Calculated properties

Sc₄NiPd₂Ag (#166); r2SCAN; cell volume per atom: 17.8 A^3/atom